Simulation summary

* Sc2OCl2 in C2/m: r2SCAN+rVV10 Bader volume averaged over Sc sites 14.4 Å^3, Bader volume averaged over O sites 12.7 Å^3, Bader volume averaged over Cl sites 28.2 Å^3
* MnInCrSe3 in Cmcm: r2SCAN Bader partial charge averaged over Mn sites 1.01 e, Bader partial charge averaged over In sites 0.65 e, Bader partial charge averaged over Cr sites 1.21 e, Bader partial charge averaged over Se sites -0.96 e
* Hf4GaN2 in P63/mmc, no. 194: r2SCAN, with independent particles imaginary part of the film's refractive index at 365 nm 2.42, refractive index n of the film at 365 nm 2.32
* La2O2(CN2) in P-3m1, no. 164, (01-11) facet, terminated by O over N: r2SCAN E_SS − E_V (filled surface states) 0.35 eV, average surface stress (f_xx + f_yy)/2 (positive in tension) 0.8 N/m
* LaCo2Ga in R-3m, no. 166: r2SCAN heat of formation -0.25 eV per atom
* Ba3Zn3(TeO6)(PO4)2 in P321: r2SCAN wavenumber of the most intense Raman band 717 cm-1, percentage of the total Raman spectral area in the strongest line 20, Raman efficiency of the strongest peak 44 ×10⁻⁹ per cm per sr, Raman scattering efficiency dS/dΩ summed over all modes 220 ×10⁻⁹ per cm per sr, average electronic dielectric constant 3.14
* CuSeO3 in P-1, no. 2: rVV10 (remark: not the ground state; without LO-TO splitting) ω_max(Γ) 719 cm-1
* WC-type HfS in P-6m2: HSE06 computed bandgap 0.00 eV
* ScPtCu4 in F-43m, no. 216: r2SCAN Sc-3d N(E_F) per eV per Sc atom 1.53, Pt-5d N(E_F) per eV per Pt atom 0.17, Cu-3d N(E_F) per eV per Cu atom 0.24
* V12O29 in P-1, no. 2: HSE06 computed bandgap 1.15 eV
* MnIn2CrO6 in P1: r2SCAN+U shifted to the HSE06 gap refractive index n at 53° from [010] (λ = 589 nm) 2.12, RI at 589 nm (7° from the c axis) 2.33, principal refractive index at 589 nm (12° from a) 2.34
* ScNbSnC in P-6m2, no. 187: r2SCAN ρλ along the worst axis 99.3 ×10⁻¹⁶ Ω m²